vdW-DF2 run on Cd2SnPbGe2P2As2 [No. 1] finished: cell volume = 284.6 Å³, number of formula units Z = 1
DFT-PBEsol run on Tl2HgSnS4 [No. 5] finished: cell volume (16 atoms) = 416.0 Å³, volume per atom = 26.00 Å³
DFT-r2SCAN run on Ta5Nb [No. 164] finished: cell volume = 108.5 Å³, number of atoms in the cell = 6, volume per atom = 18.09 Å³
DFT (LDA) run on Ga7N3As3Sb [No. 160] finished: cell volume (hexagonal axes) = 752.9 Å³, number of formula units Z = 3, volume per atom = 17.93 Å³
optB86b-vdW run on Pd [No. 225] finished: cell volume (4 atoms) = 59.50 Å³
DFT-r2SCAN run on SrNbWTe5 [No. 11] finished: cell volume = 971.5 Å³, number of atoms in the cell = 32, volume per atom = 30.36 Å³
DFT-r2SCAN run on ZrV2H6 [No. 109] finished: cell volume (Z = 4) = 249.8 Å³
DFT-PBE run on Pd2In2Bi [No. 156] finished: cell volume = 224.4 Å³, number of formula units Z = 2
DFT-HSE06 run on Li24Nb7AsO32 [No. 160] finished: cell volume (hexagonal axes) = 1753 Å³, number of atoms in the cell = 192
DFT-r2SCAN run on Nb3Sb(PO4)6 [Pc] finished: cell volume = 954.0 Å³, number of atoms in the cell = 68
DFT-PBEsol run on GaTaSe4 [P2/c] finished: cell volume (Z = 2) = 286.5 Å³
DFT-PBE run on Hf2P2S [No. 164] finished: cell volume = 96.07 Å³, number of formula units Z = 1
DFT-r2SCAN run on KRu(PO4)2 [No. 12] finished: cell volume (24 atoms) = 333.4 Å³
r²SCAN+U run on CoIn2TeO8 [No. 65] finished: cell volume (24 atoms) = 281.0 Å³
rev-vdW-DF2 run on rock-salt NaH finished: cell volume = 111.5 Å³, number of formula units Z = 4
rev-vdW-DF2 run on Ba4InO [No. 63] finished: cell volume = 874.6 Å³, number of formula units Z = 4